{"formula": "Cu2AuPS4", "sg": "I-42m", "xc": "r²SCAN", "cell volume [Å³]": 292.3, "number of formula units Z": 2}
{"formula": "Sr2Cu4ZnGe3", "sg": "P-4m2", "xc": "r²SCAN", "unit cell volume [Å³]": 183.0, "number of atoms in the cell": 10}
{"formula": "Zr4TiO10", "sg": "Immm", "xc": "rigid-ion Morse (force field)", "unit-cell volume [Å³]": 324.9, "number of formula units Z": 2, "volume per atom [Å³]": 10.83}
{"formula": "GeTeCl2", "sg": "Pnna", "xc": "r2SCAN+rVV10", "volume of the unit cell (Z = 4) [Å³]": 506.2}
{"formula": "NiCu4", "sg": "I4/m", "xc": "HSE", "unit cell volume [Å³]": 115.9, "number of formula units Z": 2, "volume per atom [Å³]": 11.59}
{"formula": "BAl3As2P2", "sg": "Pm", "xc": "LAK", "unit cell volume (8 atoms) [Å³]": 156.9}
{"formula": "Hf2Ru5InB2", "sg": "P4/mbm", "xc": "r²SCAN", "volume of the unit cell [Å³]": 276.4, "number of atoms in the cell": 20, "volume per atom [Å³]": 13.82}
{"formula": "Nd3Lu", "sg": "Pm-3m", "xc": "r²SCAN", "cell volume [Å³]": 134.8, "number of atoms in the cell": 4}